First-principles data

At the r2SCAN+rVV10 and r2SCAN level, Mo3S4Se2 in P-6m2, No. 187 shows a hole Fröhlich coupling constant of 0.021, a h⁺ polaron binding energy of 0.83 meV and a polaron mass for holes of 0.94 m_0.
At the r2SCAN+rVV10 and r2SCAN level, C2H4AgN5O5 in Cc, No. 9 shows a hole Fröhlich coupling constant of 18.2 and a ⟨ħω_LO⟩ of 33 meV.
According to r²SCAN, SrCuScSe3 in P21/m has a hole Fröhlich coupling constant of 1.84, a h⁺ polaron binding energy of 52 meV and a polaron mass for holes of 1.3 m_0.
According to r²SCAN, Al3As2CuSe2 in P-4m2, No. 115 has a hole Fröhlich coupling constant of 0.471, a h⁺ polaron binding energy of 21 meV and a ⟨ħω_LO⟩ of 43 meV.
At the r²SCAN level, Lu6O12W in R-3, No. 148 shows a hole Fröhlich coupling constant of 4.88, a h⁺ polaron binding energy of 347 meV and a ⟨ħω_LO⟩ of 66 meV.
At the r²SCAN level, GeLi2PbS4 in I-42m, No. 121 shows a hole Fröhlich coupling constant of 3.57, a h⁺ polaron binding energy of 72 meV and a ⟨ħω_LO⟩ of 19 meV.
At the r²SCAN level, Bi2O6W in Pca21, No. 29 shows a hole Fröhlich coupling constant of 5.54 and a ⟨ħω_LO⟩ of 54 meV.
According to r²SCAN, HfO6ScTa in P42nm, No. 102 has a hole Fröhlich coupling constant of 3.33, a h⁺ polaron binding energy of 295 meV, a polaron mass for holes of 4.2 m_0 and a ⟨ħω_LO⟩ of 85 meV.
According to r2SCAN+rVV10 and r2SCAN, La4N2S2Se in C2/m, No. 12 has a hole Fröhlich coupling constant of 1.99, a h⁺ polaron binding energy of 83 meV, a polaron mass for holes of 1.3 m_0 and a ⟨ħω_LO⟩ of 40 meV.
According to r2SCAN+rVV10 and r2SCAN, ordered SrSe0.2S0.8 in C2/m, No. 12 has a hole Fröhlich coupling constant of 2.30, a h⁺ polaron binding energy of 80 meV, a polaron mass for holes of 1.2 m_0 and a ⟨ħω_LO⟩ of 34 meV.
At the r2SCAN+rVV10 and r2SCAN level, ordered Ba0.75Sr0.25S in Cmmm, No. 65 shows a hole Fröhlich coupling constant of 2.92, a h⁺ polaron binding energy of 99 meV, a polaron mass for holes of 1.9 m_0 and a ⟨ħω_LO⟩ of 32 meV.
According to r²SCAN, Bi2O5Zr in Pnma, No. 62 has a hole Fröhlich coupling constant of 2.06, a h⁺ polaron binding energy of 110 meV, a polaron mass for holes of 1.0 m_0 and a ⟨ħω_LO⟩ of 52 meV.
According to r²SCAN, BaF6GaIn in P3m1, No. 156 has a hole Fröhlich coupling constant of 9.12 and a ⟨ħω_LO⟩ of 34 meV.
At the r²SCAN level, Bi2MgNi2Ti in I-42d, No. 122 shows a hole Fröhlich coupling constant of 0.129, a h⁺ polaron binding energy of 3.7 meV and a ⟨ħω_LO⟩ of 28 meV.